Hf<sub>2</sub>MnFe<sub>3</sub> (P6<sub>3</sub>/mmc)
functional: r²SCAN
magnetisation: 0.95 T
spin polarisation at Fermi level: 30 %

EuYbSn (P63/mmc)
functional: r²SCAN
magnetisation: 0.91 T
spin polarisation at Fermi level: 88 %

HfTa3Mn4 (P4/mmm)
functional: r²SCAN
magnetisation: 0.023 T
spin polarisation at Fermi level: -44 %

CsFeSbF6 (P1)
functional: r2SCAN+U
magnetisation: 0.27 T

Hf<sub>4</sub>NiSi (P4/mcc)
functional: r²SCAN
magnetisation: 0.045 T
spin polarisation at Fermi level: -9 %

Na<sub>2</sub>Mg<sub>2</sub>F<sub>7</sub> (Fd-3m)
functional: r²SCAN
magnetisation: 0.086 T
spin polarisation at Fermi level: -100 %

Li<sub>3</sub>EuMnN<sub>3</sub> (R-3)
functional: r²SCAN
magnetisation: 0.91 T

ScMnCu<sub>4</sub> (F-43m)
functional: r²SCAN
magnetisation: 0.63 T
spin polarisation at Fermi level: -40 %

LaMnAuGe<sub>2</sub> (I-4m2)
functional: r²SCAN
magnetisation: 0.47 T
spin polarisation at Fermi level: -37 %

Ni<sub>4</sub>CoO<sub>8</sub> (C2/m)
functional: r2SCAN+U
magnetisation: 0.27 T
spin polarisation at Fermi level: 100 %

Rb2Hg3UBr6 (C2/m)
functional: r2SCAN+rVV10
magnetisation: 0.051 T

LiVHP<sub>3</sub>O<sub>10</sub> (P2/c)
functional: r2SCAN+U
magnetisation: 0.11 T

Sr6AlSi2 (C2/m)
functional: r²SCAN
magnetisation: 0.017 T
spin polarisation at Fermi level: 21 %

Cr<sub>9</sub>(PO<sub>4</sub>)<sub>8</sub> (P-1)
functional: r2SCAN+U
magnetisation: 0.43 T
spin polarisation at Fermi level: 100 %

BaBePuN<sub>3</sub> (P2<sub>1</sub>/m)
functional: r²SCAN
magnetisation: 0.38 T
spin polarisation at Fermi level: 100 %

Na<sub>11</sub>Zn<sub>2</sub>O<sub>8</sub> (Pmm2)
functional: r²SCAN
magnetisation: 0.040 T
spin polarisation at Fermi level: -93 %